First-principles data

Within r2SCAN meta-GGA, BiGa2S4 in P4/nnc, No. 126 is found to have a valence-band Fröhlich constant of 2.64, a h⁺ polaron binding energy of 78 meV, a h⁺ polaron eff. mass of 3.3 mₑ and an effective longitudinal optical phonon frequency of 28 meV.
Na8TiAs4 in Fd-3m, No. 227 was studied in r2SCAN meta-GGA, where its valence-band Fröhlich constant equals 1.84, its h⁺ polaron binding energy equals 46 meV, its h⁺ polaron eff. mass equals 1.7 mₑ and its effective longitudinal optical phonon frequency equals 24 meV.
Within r²SCAN+rVV10 and r²SCAN, InAl2Sb3 in Cc, No. 9 is found to have a valence-band Fröhlich constant of 0.152, a h⁺ polaron binding energy of 4.4 meV, a h⁺ polaron eff. mass of 0.37 mₑ and an effective longitudinal optical phonon frequency of 29 meV.
Within r2SCAN meta-GGA, La4SiO8 in Pnma, No. 62 is found to have a valence-band Fröhlich constant of 6.82 and an effective longitudinal optical phonon frequency of 58 meV.
Within r2SCAN meta-GGA, GaVO4 in C2/m, No. 12 is found to have a valence-band Fröhlich constant of 4.14, a h⁺ polaron binding energy of 315 meV and an effective longitudinal optical phonon frequency of 73 meV.
Within r2SCAN meta-GGA, Ti(SO4)2 in R3, No. 146 is found to have a valence-band Fröhlich constant of 11.1 and an effective longitudinal optical phonon frequency of 84 meV.
Within r2SCAN meta-GGA, Ge5Si11 in P1, No. 1 is found to have a valence-band Fröhlich constant of 0.002, a h⁺ polaron binding energy of 0.032 meV and an effective longitudinal optical phonon frequency of 18 meV.
Within r2SCAN meta-GGA, CuNbS3 in Pnma is found to have a valence-band Fröhlich constant of 0.872, a h⁺ polaron binding energy of 26 meV, a h⁺ polaron eff. mass of 1.2 mₑ and an effective longitudinal optical phonon frequency of 29 meV.
La6MgSn2S14 in P3, No. 143 was studied in r2SCAN meta-GGA, where its valence-band Fröhlich constant equals 1.76, its h⁺ polaron binding energy equals 59 meV, its h⁺ polaron eff. mass equals 1.0 mₑ and its effective longitudinal optical phonon frequency equals 32 meV.
La2CuS4 in P2_1/c, No. 14 was studied in r2SCAN meta-GGA, where its valence-band Fröhlich constant equals 2.41, its h⁺ polaron binding energy equals 63 meV, its h⁺ polaron eff. mass equals 2.1 mₑ and its effective longitudinal optical phonon frequency equals 25 meV.
Sn3(BF4)F5 in P2_1/c, No. 14 was studied in r²SCAN+rVV10 and r²SCAN, where its valence-band Fröhlich constant equals 14.2 and its effective longitudinal optical phonon frequency equals 34 meV.